{"formula": "Sr3PtGa3Ge2", "sg": "P-62m", "xc": "DFT-r2SCAN", "unit-cell volume [Å³]": 205.2, "number of formula units Z": 1, "volume per atom [Å³]": 22.80}
{"formula": "zinc-blende SnGe", "xc": "PET-OMAD-S (machine-learned potential)", "unit-cell volume [Å³]": 228.1, "number of formula units Z": 4}